DFT results

| Formula | Case | Method | Remark | Binding energy of the complex for (P$_\text{C}$-V$_\text{Si}$) (q = 0) formed from P$_\text{C}$ (q = +1) + V$_\text{Si}$ (q = -1) (energy cost of separating the pair) [eV] |
|---|---|---|---|---|
| 4H-carborundum | P-vacancy pair (P$_\text{C}$–V$_\text{Si}$) | r2SCAN | P_C–v_Si(0) can rearrange into a lower defect; P_C–v_Si can rearrange into a lower defect; v_Si can rearrange into a lower defect | 2.58 |